Calculated properties

PBEsol gives orthorhombic VAg$_3$Se$_4$ (Imm2) a unit cell volume (32 atoms) of 777.9 Å³.